Simulation summary

PET-OMAD-S (machine-learned potential) predicts that Co3RuAl4 (Im-3m) has a directionally averaged linear coefficient of thermal expansion (CTE) at 300 K of 8.963 ppm/K, a mode-averaged Grüneisen parameter at T = 300 K of 1.642, a Cp at 300 K of 175.36 J/(mol K) and an entropy at 298.15 K of 175.36 J/(mol K).
PET-OMAD-S (machine-learned potential) gives NiAs-type PtSn (P6₃/mmc) (at 6 GPa) a wavenumber of the lowest-lying optical phonon at the Brillouin zone centre (negative if imaginary) of 90.06 cm^-1, a directionally averaged linear coefficient of thermal expansion (CTE) at 300 K of 8.701 ppm/K, a linear thermal expansivity normal to the c-axis at 300 K of 9.701 ppm/K, a CTE ∥ c at 300 K of 6.702 ppm/K, a mode-averaged Grüneisen parameter at T = 300 K of 2.098 and a Cp at 300 K of 48.90 J/(mol K). In the lab, PtSn (P63/mmc) at ambient pressure shows a heat capacity of 50.2 J/(mol K) (298.15 K).